YCuGe [#194] by DFT-r2SCAN → cell volume V (6 atoms) 114.7 Å³
CSi7 [#121] by GFN1-xTB (tight binding) → cell volume V (16 atoms) 299.6 Å³
ErNi2Ge2 [#139] by DFT-PBEsol → cell volume V (10 atoms) 156.4 Å³
Y2NiSiO6 [#15] by r2SCAN+U → cell volume V (160 atoms) 2021 Å³, volume per atom 12.63 Å³
Fe2SnGe [P4/mmm] by DFT-HSE06 → cell volume V 52.26 Å³, number of atoms in the cell 4
Mn2FeRhPt2 [#129] by DFT-r2SCAN → cell volume V (Z = 2) 171.4 Å³, volume per atom 14.28 Å³
Co2Al5 [#194] by revPBE+D3 → cell volume V (Z = 4) 367.1 Å³
CoPtNi2 [F222] by PET-OMat-S (machine-learned potential) → cell volume V 193.6 Å³, number of atoms in the cell 16
Cd2HgZn3Se3Te3 [#157] by PET-OMAD-S+D3(BJ) (machine-learned potential) → cell volume V (Z = 1) 325.5 Å³
Sr2Mg2ZnCu3Si4 [Cm] by vdW-DF3-opt1 → cell volume V 437.6 Å³, number of formula units Z 2
SrIr2O5 [#57] by r2SCAN+rVV10 → cell volume V (Z = 4) 373.4 Å³, volume per atom 11.67 Å³
Ta2B [#160] by MACE-MPA-0 (machine-learned potential) (remark: doubtful: it relaxed to a cell whose proportions differ from the given one's by over 8%) → cell volume V (hexagonal axes, 18 atoms) 255.6 Å³
HfTa2 [#187] by rev-vdW-DF2 → cell volume V (Z = 1) 57.65 Å³, volume per atom 19.22 Å³
ordered AlP0.8As0.2 [#160] by DFT-PBEsol → cell volume V (hexagonal axes) 627.1 Å³, number of atoms in the cell 30
Cd2OSe [#129] by DFT-PBEsol → cell volume V 147.0 Å³, number of formula units Z 2, volume per atom 18.38 Å³
SnGeO4 [P-421m] by DFT-PBEsol → cell volume V 129.4 Å³, number of atoms in the cell 12, volume per atom 10.78 Å³
double perovskite La2NiTiO6 by DFT-r2SCAN → cell volume V 242.0 Å³, number of formula units Z 2
ordered InP0.875As0.125 [#146] by DFT-PBEsol → cell volume V (hexagonal axes) 1121 Å³, number of atoms in the cell 48
AlMoO3 [#161] by r2SCAN+U → cell volume V (hexagonal axes) 307.8 Å³, number of formula units Z 6
ordered Ge0.5Si0.5O2 [#14] by r2SCAN+D3(BJ)-ATM → cell volume V 101.8 Å³, number of atoms in the cell 12
CoNi2Si4 [#166] by DFT-PBEsol → cell volume V (hexagonal axes, 21 atoms) 265.2 Å³
SrInAlS4 [#125] by DFT-PBEsol → cell volume V (Z = 2) 344.3 Å³
Nb3W [#71] by PET-OMat-S (machine-learned potential) → cell volume V (Z = 2) 141.5 Å³
Sc2HfSe4 [#65] by DFT-r2SCAN → cell volume V (Z = 2) 314.6 Å³
NbRh2Zn [#225] by MACE-MPA-0 (machine-learned potential) → cell volume V 238.2 Å³, number of atoms in the cell 16
FePdNi2 [I4/mmm] by MACE-MPA-0 (machine-learned potential) → cell volume V (8 atoms) 99.37 Å³, volume per atom 12.42 Å³
Ga2AlAs3 [#119] by DFT-PBEsol → cell volume V (Z = 2) 273.2 Å³
AgCu2PSe4 [#121] by DFT-r2SCAN → cell volume V 348.0 Å³, number of atoms in the cell 16, volume per atom 21.75 Å³
YScN2 [#141] by DFT (LDA) → cell volume V 199.4 Å³, number of formula units Z 4
Sr2SnTiO6 [#87] by DFT-PBEsol → cell volume V (Z = 2) 250.4 Å³
Sn2ZrTiO6 [#225] by PBE+U → cell volume V (40 atoms) 539.4 Å³, volume per atom 13.49 Å³
WMoN2 [P63/mmc] by DFT-PBEsol → cell volume V 79.34 Å³, number of formula units Z 2, volume per atom 9.917 Å³